Computed values

## CdRh2Se4 (space group Fd-3m)
r2SCAN results
total spin moment: 0.00 μB per formula unit

## InSnTe2 (space group P4/mmm)
r2SCAN+rVV10 results
total spin moment: 0.00 μB per formula unit